DFT results

Task: estimate the r2SCAN+rVV10 with HSE06 band edges result for Te(10-10) with a ZrCoBi(110) overlayer.
Answer: valence band offset ΔEv (positive if lower in Te) -0.36 eV and conduction band offset ΔEc (positive if lower in Te) 0.52 eV

Q: What does r2SCAN+rVV10 with HSE06 band edges give for GaSb(110) with a BiAlO3(11-20) overlayer?
A: The valence band offset ΔEv (positive if lower in GaSb) is -3.05 eV.

Q: What does r2SCAN+rVV10 with HSE06 band edges give for Sc4C3(100) with a BaSnF6(10-10) overlayer?
A: The valence band offset ΔEv (positive if lower in Sc4C3) is -6.91 eV and the conduction band offset ΔEc (positive if lower in Sc4C3) is -0.13 eV.

Task: estimate the r2SCAN+rVV10 with HSE06 band edges result for InP(110) with a ZnTiO3(10-14) overlayer.
Answer: valence band offset ΔEv (positive if lower in InP) -2.36 eV and conduction band offset ΔEc (positive if lower in InP) 1.01 eV

Q: What does r2SCAN+rVV10 with HSE06 band edges give for BaH2(100) with a Cu2CdSnTe4(101) overlayer?
A: The valence band offset ΔEv (positive if lower in BaH2) is 1.50 eV and the conduction band offset ΔEc (positive if lower in BaH2) is -1.87 eV.

Q: What does r2SCAN+rVV10 with HSE06 band edges give for I-42d MgGeP2(110) on Pnma YScO3(100)?
A: The valence band offset ΔEv (positive if lower in YScO3) is 2.56 eV and the conduction band offset ΔEc (positive if lower in YScO3) is -1.66 eV.

Q: What does r2SCAN+rVV10 with dielectric-dependent hybrid r2SCAN band edges give for Cu2O(110) with a cubic ZnS(110) overlayer (remark: this method missed its lab check)?
A: The valence band offset ΔEv (positive if lower in Cu2O) is -1.65 eV and the conduction band offset ΔEc (positive if lower in Cu2O) is 0.57 eV.

Task: estimate the r2SCAN+rVV10 with HSE06 band edges result for LaSeF(10-10) with a SiO2(100) (P4_12_12) overlayer.
Answer: valence band offset ΔEv (positive if lower in LaSeF) -4.36 eV and conduction band offset ΔEc (positive if lower in LaSeF) 0.75 eV

Q: What does r2SCAN+rVV10 with HSE06 band edges give for BeSiN2(010) with a ZnWO4(010) overlayer?
A: The valence band offset ΔEv (positive if lower in BeSiN2) is -0.70 eV and the conduction band offset ΔEc (positive if lower in BeSiN2) is -2.85 eV.

Task: estimate the r2SCAN+rVV10 with dielectric-dependent hybrid r2SCAN band edges result for Si(110) with a ZnSnP2(110) overlayer (remark: not checked against measurements).
Answer: valence band offset ΔEv (positive if lower in Si) -0.25 eV and conduction band offset ΔEc (positive if lower in Si) 0.42 eV

Task: estimate the r2SCAN+rVV10 with dielectric-dependent hybrid r2SCAN band edges result for SnSe2(0001) with a WSe2(0001) overlayer (remark: this method missed its lab check).
Answer: valence band offset ΔEv (positive if lower in SnSe2) 1.02 eV and conduction band offset ΔEc (positive if lower in SnSe2) 1.01 eV

Q: What does r2SCAN+rVV10 with HSE06 band edges give for Fm-3m KCl(100) on Fm-3m CaTe(100)?
A: The valence band offset ΔEv (positive if lower in CaTe) is -4.30 eV and the conduction band offset ΔEc (positive if lower in CaTe) is 0.266 eV.